Calculated properties

GaSc3N4 (P-6m2) by PET-OMAD-S (machine-learned potential) -> cell volume 101.1 Å³, number of formula units Z 1, volume per atom 12.63 Å³
Sr2BO3Br (P321) by HSE -> unit-cell volume 160.6 Å³, number of formula units Z 1, volume per atom 22.94 Å³
Sc4PtNi2Ge (R-3m) by r2SCAN+rVV10 -> unit cell volume (hexagonal axes) 401.2 Å³, number of formula units Z 3, volume per atom 16.72 Å³
In4Al3GaSb8 (I-4m2) by GGA-PBEsol -> volume of the unit cell 1016 Å³, number of atoms in the cell 32, volume per atom 31.75 Å³
1T-NiTe2 (P-3m1) by vdW-DF2 -> volume of the unit cell 80.88 Å³, number of atoms in the cell 3, volume per atom 26.96 Å³
SrAc2H4S2 (I4/mmm) by r²SCAN -> unit-cell volume 345.4 Å³, number of formula units Z 2, volume per atom 19.19 Å³
Mn2NbSi (Fm-3m) by r²SCAN -> conventional cell volume (16 atoms) 224.6 Å³, volume per atom 14.04 Å³
GaIn2B2As5 (Cm) by GGA-PBEsol -> volume of the conventional unit cell (20 atoms) 408.0 Å³
low kalsilite (KAlSiO4) by r²SCAN -> volume of the conventional unit cell (14 atoms) 201.5 Å³
Sc2Ni2Si (Immm) by LDA -> unit cell volume 145.4 Å³, number of formula units Z 2
Sb5O7I (P-62c) by r2SCAN+rVV10 -> cell volume V 501.0 Å³, number of formula units Z 2
VMo6 (R-3m) by r²SCAN -> unit cell volume (hexagonal axes) 321.1 Å³, number of formula units Z 3